DFT results

Q: What does r²SCAN+rVV10 give for Ge₂Te₃ (space group P3̄1c)?
A: The mass per unit volume is 5.22 g/cm3, the decomposition energy (negative if stable) is 28 meV atom⁻¹ and the cohesive energy is 3.15 eV per atom.

Task: estimate the r²SCAN+rVV10 result for Ba5Sb2Te (space group Pnma).
Answer: mass per unit volume 5.17 g/cm3 and cohesive energy 3.72 eV per atom

Task: estimate the DFT-r2SCAN result for Ni11Pt2B12 (space group C2/m).
Answer: mass per unit volume 9.14 g/cm3, decomposition energy (negative if stable) 35 meV atom⁻¹, cohesive energy 5.69 eV per atom and electronic density of states at the Fermi level N(EF) 0.27 per eV per atom

Q: What does DFT-PBEsol give for WAu₇ (space group I4/mmm)?
A: The mass per unit volume is 19.29 g/cm3, the average distance from each atom to its closest neighbor is 2.813 Å, the unit-cell parameter a is 4.225 Å, the c lattice constant is 15.07 Å and the mean distance between the gold site and the 12 closest atoms is 2.886 Å.

Q: What does DFT-r2SCAN give for MnSc₂AlO₆ (space group P6̄m2)?
A: The mass per unit volume is 4.17 g/cm3 and the cohesive energy is 6.44 eV per atom.

Q: What does r²SCAN+rVV10 give for a-(Zr₀.₅₅Hf₀.₄₅)O₂ (remark: a learned potential made the glass)?
A: The mass density ρm is 7.137 g/cm3, the E is 133.742 GPa, the mean coordination of the cations is 6.420, the average bond distance is 2.119 Å and the formation energy per atom is -3.668 eV per atom.

Task: estimate the DFT-r2SCAN result for Co–Zr–B–P metallic glass (56 at.% Co, 12 at.% Zr, 11 at.% B and 21 at.% P) (remark: a learned potential made the glass).
Answer: dens. 7.32 g/cm3

Q: What does DFT-r2SCAN give for LaPdAlSi2 (space group I-4m2)?
A: The mass per unit volume is 5.94 g/cm3.

Task: estimate the DFT-r2SCAN result for Rb₂Au₃Pb (space group Pmma).
Answer: mass per unit volume 8.92 g/cm3, decomposition energy (negative if stable) -11 meV atom⁻¹, cohesive energy 2.78 eV per atom and electronic density of states at the Fermi level N(EF) 0.34 per eV per atom

Task: estimate the r²SCAN+rVV10 result for CePdIn₄ (space group Cmcm).
Answer: mass per unit volume 8.35 g/cm3, decomposition energy (negative if stable) 2 meV atom⁻¹, cohesive energy 3.82 eV per atom and electronic density of states at the Fermi level N(EF) 0.39 per eV per atom

Task: estimate the DFT-r2SCAN result for Lu₃Sc₂Te₇ (space group C2/m).
Answer: mass per unit volume 7.08 g/cm3, decomposition energy (negative if stable) 80 meV atom⁻¹, cohesive energy 4.51 eV per atom and electronic density of states at the Fermi level N(EF) 0.32 per eV per atom

Q: What does r²SCAN+rVV10 give for a-In-Zn-O (cation ratio In:Zn = 90:10) (remark: a learned potential made the glass)?
A: The mass density ρm is 6.667 g/cm3, the E is 93.344 GPa, the mean coordination of the cations is 5.450, the average bond distance is 2.144 Å and the formation energy per atom is -1.744 eV per atom.

Task: estimate the r²SCAN+rVV10 result for a-SiLaBMgOx (Si:La:B:Mg = 67:23:5:5) (remark: a learned potential made the glass).
Answer: mass density ρm 3.332 g/cm3, E 64.609 GPa, mean coordination of the cations 4.637, average bond distance 1.935 Å and formation energy per atom -3.140 eV per atom

Task: estimate the DFT-r2SCAN result for half-Heusler TiPtGe (uniaxially strained by -0.75% along [110]).
Answer: mass per unit volume 9.992 g/cm3, average distance from each atom to its closest neighbor 2.569 Å, minimum first-shell coordination distance d_min of Ge 2.570 Å, longest Ge–neighbour distance in the first coordination sphere 2.576 Å and avg. transverse strain εT 0.239 %

Task: estimate the DFT-r2SCAN result for LiPd₂Be₁₅ (space group P3m1).
Answer: mass per unit volume 3.67 g/cm3, decomposition energy (negative if stable) 14 meV atom⁻¹, cohesive energy 3.91 eV per atom and electronic density of states at the Fermi level N(EF) 0.11 per eV per atom

Q: What does r²SCAN+rVV10 give for a-Si-Al-O-N (cation ratio Si:Al = 55:45, N/(N+O) = 0.46) (remark: a learned potential made the glass)?
A: The mass density ρm is 2.863 g/cm3, the E is 167.748 GPa, the mean coordination of the cations is 4.088, the average bond distance is 1.760 Å and the formation energy per atom is -2.121 eV per atom.

Task: estimate the r²SCAN+rVV10 result for a-In-Ga-Zn-O (cation ratio In:Ga:Zn = 72:18:10) (remark: a learned potential made the glass).
Answer: dens. 6.50 g/cm3

Q: What does DFT-r2SCAN give for ZrTiGe₂N₅ (space group Cmcm)?
A: The mass per unit volume is 6.42 g/cm3, the decomposition energy (negative if stable) is 322 meV atom⁻¹, the cohesive energy is 5.34 eV per atom and the electronic density of states at the Fermi level N(EF) is 0.15 per eV per atom.

Q: What does DFT-PBEsol give for Co₈Rh₃ (space group C2/m)?
A: The mass per unit volume is 10.32 g/cm3, the average distance from each atom to its closest neighbor is 2.502 Å, the unit-cell parameter a is 8.028 Å, the lattice parameter b is 3.554 Å, the c lattice constant is 9.114 Å and the ∠(a, c) of the conventional cell is 105.1 degrees.

Q: What does r²SCAN+U give for Cu₄ZnMn₂O₈Te (space group C2/m)?
A: The mass per unit volume is 5.56 g/cm3 and the decomposition energy (negative if stable) is 73 meV atom⁻¹.

Q: What does DFT-r2SCAN give for Ca₃Fe₂Re₂O₁₂ (space group P1)?
A: The mass per unit volume is 5.95 g/cm3, the decomposition energy (negative if stable) is 26 meV atom⁻¹, the cohesive energy is 5.69 eV per atom and the electronic density of states at the Fermi level N(EF) is 0.19 per eV per atom.

Task: estimate the DFT-PBEsol result for Ti3Cu (space group Pm-3m) (-1% biaxial strain in the (110) plane).
Answer: mass per unit volume 5.757 g/cm3, average distance from each atom to its closest neighbor 2.742 Å, minimum first-shell coordination distance d_min of Ti 2.742 Å and longest Ti–neighbour distance in the first coordination sphere 2.809 Å

Task: estimate the DFT-r2SCAN result for Li₃PbSb₃Te₇ (space group R3).
Answer: mass per unit volume 5.89 g/cm3, decomposition energy (negative if stable) 22 meV atom⁻¹ and cohesive energy 2.72 eV per atom

Q: What does DFT-r2SCAN give for amorphous Ti47N31Nb22 (remark: a learned potential made the glass)?
A: The mass density ρm is 5.853 g/cm3, the mean coordination number (MCN) is 10.59, the average bond distance is 2.672 Å and the formation energy per atom is -0.918 eV per atom.

Task: estimate the DFT-r2SCAN result for Co–Si–B–P metallic glass (70 at.% Co, 13 at.% Si, 12 at.% B and 5 at.% P) (remark: a learned potential made the glass).
Answer: dens. 7.74 g/cm3

Task: estimate the DFT-r2SCAN result for BaRuZn3 (space group Imma).
Answer: mass per unit volume 6.50 g/cm3

Task: estimate the r²SCAN+rVV10 result for a-Si-Y-O-N (cation ratio Si:Y = 61:39, N/(N+O) = 0.2) (remark: a learned potential made the glass).
Answer: dens. 3.70 g/cm3

Q: What does rev-vdW-DF2 give for Rb₂PdGe₂S₆ (space group Immm)?
A: The mass per unit volume is 3.25 g/cm3 and the decomposition energy (negative if stable) is 99 meV atom⁻¹.

Task: estimate the DFT-r2SCAN result for MgCd₄Hg₃Se₈ (space group P3m1).
Answer: mass per unit volume 6.151 g/cm3, average distance from each atom to its closest neighbor 2.648 Å, unit-cell parameter a 4.339 Å, c lattice constant 28.27 Å and mean distance between the selenium site and the 4 closest atoms 2.655 Å

Q: What does DFT-r2SCAN give for CaAlON (space group P3m1)?
A: The mass per unit volume is 3.28 g/cm3, the decomposition energy (negative if stable) is 169 meV atom⁻¹ and the cohesive energy is 5.58 eV per atom.

Q: What does DFT-r2SCAN give for Mg₃TiVN₅ (space group P2₁)?
A: The mass per unit volume is 3.30 g/cm3, the decomposition energy (negative if stable) is 32 meV atom⁻¹ and the cohesive energy is 5.13 eV per atom.

Q: What does DFT-r2SCAN give for AuScO₂ (space group P6₃/mmc)?
A: The mass per unit volume is 8.24 g/cm3, the decomposition energy (negative if stable) is 17 meV atom⁻¹ and the cohesive energy is 5.71 eV per atom.